Computed values

compound	space group	measured	functional	constant-volume heat capacity (Cv, 50 K) [J/(mol K)]	constant-volume heat capacity (Cv, 100 K) [J/(mol K)]	constant-volume heat capacity (Cv, 200 K) [J/(mol K)]	constant-volume heat capacity (Cv, 298 K) [J/(mol K)]	constant-volume heat capacity (Cv, 600 K) [J/(mol K)]	constant-volume heat capacity (Cv, 1000 K) [J/(mol K)]
palladium thiophosphate (Pd₃P₂S₈)	P3̄m1	-	r2SCAN+rVV10	70	147	238	277	311	318
CuBe2GaTe4	I-42m	-	r2SCAN+rVV10	63.2	116.0	161.6	179.2	193.6	197.6
Cs₂LiNd(BO₃)₂	Pbcm	-	r²SCAN	62	119	178	211	263	283
ZrTiMoO₆	Pc	-	r2SCAN+U	18.0	61.2	133.2	170.1	207.9	217.8
Cs₂MoBrCl₅	I4mm	-	r2SCAN+U+rVV10	101.7	161.1	201.6	213.3	221.4	223.2
AgBi₂RuO₆	R3	-	r²SCAN	60	110	177	209	238	245
Sr₂AgSbO₆	P2₁/c	-	r²SCAN	38	94	165	200	234	244
LaRu₂Si₂	I4/mmm	-	r²SCAN	26.0	61.5	97.5	110.5	121.0	123.5
KNaNbOF₅	Pna2₁	-	r²SCAN	49.5	107.1	164.7	189.9	213.3	220.5
Mg₂In₂Te₅	P3̄m1	-	r2SCAN+rVV10	107.1	171.9	207.9	216.9	222.3	224.1
CrON	C2/m	-	r²SCAN	1.5	10.5	33.3	48.6	66.0	71.4
La2MgSnO6	P21/c	-	r²SCAN	33	87	163	200	235	244
AgInSeS	Cc	-	r2SCAN+rVV10	41.6	67.6	88.4	94.0	98.4	99.2
TiAl3-type HfGa₃	-	-	r²SCAN	34.4	70.8	90.8	95.6	98.8	99.2
NaCdVO₄	Cmcm	-	r²SCAN	30.8	70.7	114.8	135.8	161.0	169.4
AgPdF₆	P1̄	-	r²SCAN	40.0	85.6	140.0	165.6	189.6	196.0
KAlTe₂	I4/mcm	-	r2SCAN+rVV10	44.8	71.2	89.2	94.4	98.4	99.2
MgTaV₂O₆	P1	-	r2SCAN+U	18	62	143	187	231	242
Rb₂CdCl₂F₂	I4/mmm	-	r2SCAN+rVV10	67.9	122.5	156.8	165.9	172.2	173.6
tetragonal pentatantalum trisilicide (Ta5Si3)	-	heat capacity 181.34 J/(mol K) (298.15 K)	r²SCAN	45.6	106.4	160.0	179.2	194.4	197.6
Cr₃C	Pnma	-	r²SCAN	6.4	31.2	65.2	80.4	94.0	97.6
maricite-type AgMnVO₄	-	-	r2SCAN+U	35.0	73.5	116.9	137.9	162.4	170.1
Y₂Ni₂In	Cmmm	-	r²SCAN	47.5	92.5	115.0	120.5	123.5	124.5
Sr2InReO6	P21/c	-	r²SCAN	42	103	173	206	236	244